Computed values

Bi2WO4(TeO3)2 in C2/c, Bi on Te's site, in the growth that favours it most by r²SCAN+rVV10 with HSE06 band edges -> E_form at the VBM (q = -1) 2.65 eV
Ir₄P₄Te₃S in R3, no. 146, -3% biaxial strain in the (0001) plane by HSE06 -> softest optical mode frequency at q = 0 (negative if unstable) 121.6 1/cm
TlTaO₃(100) surface in P2₁/c, no. 14 by r²SCAN -> surface energy 0.21 J/m^2
CsNaS in P4/nmm, no. 129 by r²SCAN+rVV10 -> elastic stiffness C11 44.5 GPa, elastic stiffness C12 10.2 GPa, elastic stiffness C13 19.3 GPa, elastic stiffness C33 36.2 GPa, elastic stiffness C44 10.8 GPa, elastic stiffness C66 18.2 GPa
InPO₄(011)/Ag₂ZnSnS₄(001) interface by r²SCAN+rVV10 -> ideal work of separation (W_sep) 0.512 J/m^2, shortest distance across the interface 2.13 Å, interface dipole barrier 0.501 eV
CuInSeS in Cc, at 300 K by r²SCAN -> κ_lat 6.6 W/mK, lattice thermal conductivity without isotope scattering 6.6 W/mK, lattice thermal conductivity at a grain size of 100 nm 2.5 W/mK, lattice contribution to the thermal diffusivity 3.9 mm²/s, isochoric heat capacity Cv 1.70 MJ/(m³ K), heat-capacity-weighted anharmonic phonon linewidth as a percentage of frequency 3.0
YbZn₂P₂ in P-3m1, no. 164 by r²SCAN -> bulk modulus K 78 GPa
Cd₄MgSe₅ in R-3m, no. 166 by HSE06 -> density 6.412 g cm⁻³, average nearest-neighbor distance 2.815 Å, length of lattice vector a 3.992 Å, lattice parameter c 48.91 Å, avg. NN distance at the Cd site (6 neighbors) 2.837 Å
P63/mmc Mg(0001) on P63mc BeO(10-10), fit 3 by r²SCAN+rVV10 -> shortest distance across the interface 2.12 Å, interface dipole barrier 0.616 eV
Sr₂Al₃Si in R-3m, no. 166 by r²SCAN -> real part ε1 of the complex permittivity for 633 nm light -8.6, imaginary relative permittivity (2nk) at 633 nm 22
Cu₂Cd₃Br₈ in C2/m, no. 12 by r²SCAN+rVV10 -> calculated band gap Eg 1.73 eV
LiOH(001)/TeO₃(01-12) interface by r²SCAN+rVV10 -> ideal work of separation (W_sep) 0.399 J/m^2, shortest distance across the interface 1.94 Å, interface dipole barrier -3.00 eV
K₂S(111)/Ge₂As₂Te₅(0001) by r²SCAN+rVV10 with HSE06 band edges -> valence band offset ΔEv (positive if lower in Ge₂As₂Te₅) -0.47 eV, conduction band offset ΔEc (positive if lower in Ge₂As₂Te₅) 2.43 eV
Sc₃ZrIn₄ in Pmma, no. 51 by r²SCAN -> average volume per atom 22.2 Å^3/atom
Na₃PuO₄ in Fmmm, no. 69, +3.6% biaxial strain in the (001) plane, other dimensions held by GGA-PBEsol -> magnetization M 0.38 Bohr magnetons per atom
Zn₄V₂O₉ in P2₁, no. 4 by r²SCAN -> electron–LO-phonon coupling constant αe 5.88, valence-band Fröhlich constant 5.90, mean energy of the longitudinal polar phonons 52 meV
MoRh6Zn5 in Cmmm by r²SCAN -> color coordinate L* 82, redness (a*) 0.00, yellowness (b*) 0.00, CIELAB chroma 0.00
Pt2Mo-type VNi₂ in Immm, no. 71, -2.4% biaxial strain in the (001) plane, other dimensions held by GGA-PBEsol -> softest optical mode frequency at q = 0 (negative if unstable) 210.4 1/cm
Zr₄TiN₅ in I4/m, no. 87 by r²SCAN -> average Bader charge of Zr 2.01 e, average Bader charge of Ti 1.73 e, average Bader charge of N -1.96 e
La₀.₃₇₅Y₀.₆₂₅ScO₃ in Pnma, no. 62, random solid solution by HSE06 -> calculated band gap Eg 6.04 eV
Ge(110)/CdSiAs₂(110) by r²SCAN+rVV10 (remark: not checked against measurements) -> valence band offset ΔEv (positive if lower in CdSiAs₂) 0.80 eV, conduction band offset ΔEc (positive if lower in CdSiAs₂) 0.05 eV
TlI-type tin monosulfide, In at the Sn position (InSn) by r²SCAN+rVV10 with HSE06 band edges (remark: By its imaginary polar vibration the perfect crystal would distort at 0 K, and these numbers are for the undistorted form) -> trap depth Ec − Et (+/−) 0.41 eV
copper metaphosphate (CuP₂O₆) in C2/c, no. 15 by r²SCAN -> energy above the convex hull 0.0 meV atom⁻¹, cohesive energy 5.05 eV atom⁻¹, density 3.42 g cm⁻³
HfHgTe₂ in R-3m, no. 166 by HSE06 (remark: doubtful: it includes the strain energy of another functional's geometry) -> E_form -0.72 eV atom⁻¹